AgCuIn2 in P-6m2 by DFT (PBEsol) => conventional cell volume 74.60 Å³, number of atoms in the cell 4, volume per atom 18.65 Å³